CuTiTaS4 [Imma]
functional: r2SCAN
N_3d(E_F) of Cu in states/(eV·Cu atom): 0.084
N_3d(E_F) of Ti in states/(eV·Ti atom): 1.49
N_5d(E_F) of Ta in states/(eV·Ta atom): 0.92
N_3p(E_F) of S in states/(eV·S atom): 0.11